CuAuI2 (Pm) by r2SCAN+rVV10 => volume of the conventional unit cell (Z = 1) 116.8 Å³
Ni$_2$TaTe$_3$ (#11) by rVV10 => volume of the conventional unit cell (Z = 2) 282.5 Å³
CdMg$_7$O$_8$ (#65) by PBEsol => volume of the conventional unit cell 316.9 Å³, number of formula units Z 2
In$_2$SSn (#122) by r2SCAN => volume of the conventional unit cell (16 atoms) 496.9 Å³, volume per atom 31.06 Å³